Simulation summary

Formula	Symmetry	Functional	Result
Ba2SrSb2	P-3m1	GGA-PBEsol	unit cell volume (Z = 1) 204.8 Å³
Ta₃VW₄	P4/mmm	HSE06 hybrid DFT	conventional cell volume (8 atoms) 129.5 Å³
PbFCl-type BaFBr	-	HSE06 hybrid DFT	conventional cell volume 153.8 Å³; number of formula units Z 2
Al₄BNAs₄	R3m	r2SCAN+SOC	unit cell volume (hexagonal axes, Z = 3) 549.6 Å³
Ni₂Ga₂Sn	P3̄m1	HSE06 hybrid DFT	volume of the unit cell 75.84 Å³; number of formula units Z 1
Ba₃MoSe₅	P6̄2m	r2SCAN meta-GGA	unit cell volume (Z = 2) 507.4 Å³
ScLu₂AlO₆	P6̄m2	GGA-PBE	unit-cell volume (Z = 1) 125.2 Å³
ScB3O6	Ibam	r2SCAN meta-GGA	volume of the unit cell 356.0 Å³; number of atoms in the cell 40; volume per atom 8.900 Å³
MnGe₂O₆	Pbcn	r2SCAN meta-GGA	cell volume V 328.3 Å³; number of atoms in the cell 36
Al2SbP	P-4m2	SOGGA11	conventional cell volume 98.15 Å³; number of formula units Z 1
Ti₂Ta₂C₃Cl₂	P3̄m1	DFT-LDA	unit-cell volume (Z = 1) 115.8 Å³; volume per atom 12.87 Å³
cubic SrHfO3	Pm-3m	PBEsol+U	cell volume V 69.22 Å³; number of atoms in the cell 5; volume per atom 13.84 Å³
tantalum diarsenide (TaAs₂)	I4/mmm	PBE+D3(BJ)	cell volume V (6 atoms) 97.81 Å³
K₂PbW₂O₈	R3̄m	GGA-PBEsol	conventional cell volume (hexagonal axes, 39 atoms) 655.7 Å³
Hf₃WSe₅Te₃	P3m1	r2SCAN+rVV10	conventional cell volume (12 atoms) 309.9 Å³
51R-silicon carbide	-	GGA-PBEsol	unit cell volume (hexagonal axes) 1056 Å³; number of formula units Z 51
GeTe3	P4/mmm	SCAN	volume of the unit cell 116.9 Å³; number of atoms in the cell 4; volume per atom 29.24 Å³
titanium disulfide (TiS₂)	I4̄2d	PET-OMat-S (machine-learned potential)	unit cell volume (Z = 4) 329.8 Å³
Cs₂Cu₂Br₃Cl₃	Fmm2	PET-OMAD-S (machine-learned potential)	unit-cell volume (40 atoms) 1105 Å³; volume per atom 27.63 Å³
RbBiClF₃	Pbca	r2SCAN meta-GGA	unit cell volume (Z = 8) 968.6 Å³
SrMn2B6	Immm	r2SCAN meta-GGA	unit cell volume 173.3 Å³; number of atoms in the cell 18; volume per atom 9.630 Å³
CaZn	Pm3̄m	optB88-vdW	unit cell volume (2 atoms) 45.95 Å³
YZrTaO₆	P3̄1c	GGA-PBEsol	cell volume V 235.6 Å³; number of formula units Z 2
TiGeO₄	F4̄3m	r2SCAN meta-GGA	unit cell volume (Z = 4) 541.0 Å³
bismuth selenobromide (BiSeBr)	P3m1	r2SCAN+rVV10	unit-cell volume (3 atoms) 94.74 Å³
HfAg	P4/nmm	SevenNet-l3i5 (machine-learned potential)	unit cell volume 79.01 Å³; number of formula units Z 2; volume per atom 19.75 Å³
ZrTi₃Si₄	Pmmm	GGA-PBE	unit cell volume 124.6 Å³; number of formula units Z 1
Sr₃Y₂Sb₄	R3	r2SCAN meta-GGA	unit cell volume (hexagonal axes, Z = 9) 2702 Å³
Li₂Hg₂Sn₂Sb₃As	Fmm2	SevenNet-l3i5 (machine-learned potential)	cell volume V (40 atoms) 1176 Å³
TiVCN	P3m1	GGA-PBE	unit cell volume 37.48 Å³; number of formula units Z 1; volume per atom 9.371 Å³
Ga₃BSb₄	R3m	DFT-LDA	unit-cell volume (hexagonal axes) 604.3 Å³; number of atoms in the cell 24; volume per atom 25.18 Å³
PbSb₄Te₇	P3̄m1	optB86b-vdW	unit cell volume 394.0 Å³; number of formula units Z 1